Computed values

| formula | space group | case | functional | remark | result |
|---|---|---|---|---|---|
| Ca2Cr3O8 | P-1 | at 600 K | r2SCAN+U | - | phonon frequency at 50% of cumulative κ_lat (grain size 100 nm) 97 cm-1; phonon frequency at 90% of cumulative κ_lat (grain size 100 nm) 256 cm-1 |
| HfTe2 (hafnium ditelluride) | P63/mmc | - | HSE06+D3(BJ) | - | cell volume per atom 28.7 A^3/atom |
| Rb2KTl3Br6 | C2/m | - | r2SCAN with spin–orbit coupling | - | energy separation of the spin-split valence bands 0.00 meV; spin-splitting coefficient αVB 0.00 eV Å; conduction-band spin splitting 0.00 meV; spin-splitting parameter α of the conduction band 0.00 eV Å |
| Cs2TlInCl6 | Fm-3m | - | r2SCAN with spin–orbit coupling | - | energy separation of the spin-split valence bands 0.00 meV; spin-splitting coefficient αVB 0.00 eV Å; conduction-band spin splitting 0.00 meV; spin-splitting parameter α of the conduction band 0.00 eV Å |
| Cu4SiP8 | I41/a | vacancy on the Si sublattice, in the growth that favours it most | r2SCAN with HSE06 band edges | - | defect formation energy ΔHD,q (q = -3, EF = EV) 7.01 eV; defect formation energy ΔHD,q (q = -4, EF = EV) 8.76 eV |
| ZnGaAlTe2Se2 | C2 | - | r2SCAN+rVV10 | - | Ga quadrupolar coupling magnitude 4.38 MHz; highest Ga NQR frequency 2.25 MHz; principal component of the electric field gradient at the aluminum site -0.34 ×10²¹ V/m²; Al quadrupolar asymmetry parameter ηQ 0.37; Al quadrupolar coupling magnitude 1.20 MHz; highest Al NQR frequency 0.350 MHz |
| CoGaGe2 | Cmcm | - | r2SCAN meta-GGA | - | average interband ε₂ between 800 and 2500 nm 31 |
| wolframite-type indium niobate | - | W-on-Nb substitution | DD-RSH-CAM | - | full width at half maximum of the emission band at room temperature for hole capture at charge 0 0.73 eV |
| Rb2PtS2 | Immm | at 600 K | r2SCAN+rVV10 | - | 100 × F_cubic/F_harmonic at classical thermal displacements 28; four-phonon scattering as a percentage of all scattering of heat-carrying phonons 17; tunnelling contribution as a percentage of thermal conductivity 5 |
| MgCu2Au6 | C2/m | - | r2SCAN meta-GGA | - | principal component of the electric field gradient at the magnesium site -0.79 ×10²¹ V/m²; Mg quadrupolar asymmetry parameter ηQ 0.73; Mg quadrupolar coupling magnitude 3.82 MHz; highest Mg NQR frequency 1.06 MHz; principal component of the electric field gradient at the copper site -0.79 ×10²¹ V/m²; Cu quadrupolar asymmetry parameter ηQ 0.19 |
| C9H10O4 | P1 | - | r2SCAN with spin–orbit coupling | - | energy separation of the spin-split valence bands 0.00 meV; conduction-band spin splitting 0.00 meV |
| ordered Sc0.5Al0.5N | P4mm | - | HSE06 hybrid DFT | - | ΔHf -1.59 eV per atom |
| Ba4Sr3MgGe4 | Pm | - | WC | doubtful: it includes the strain energy of another functional's geometry | ΔHf -0.54 eV per atom |
| La4Co3RuSi4 | P-4m2 | - | r2SCAN meta-GGA | - | principal component of the electric field gradient at the ruthenium site 1.28 ×10²¹ V/m²; Ru quadrupolar asymmetry parameter ηQ 0.75; Ru quadrupolar coupling magnitude 14.2 MHz; highest Ru NQR frequency 3.93 MHz |
| LaPrHo2Sb2Se2 | I4/mmm | - | GGA-PBEsol | - | elastic shear modulus 40 GPa; E-modulus 100 GPa |
| Si7C8P | F-43m | - | r2SCAN meta-GGA | - | reflectance contrast between polarisations at 633 nm 0 points; mean interband contribution to Im ε between 800 and 2500 nm 0.5; volume-normalized absorption cross-section of a small spherical particle in water, averaged over λ = 700–1350 nm 25.9 μm² per μm³; volume-normalized absorption cross-section of a small spherical particle in water, averaged over λ = 400–700 nm 6.3 μm² per μm³ |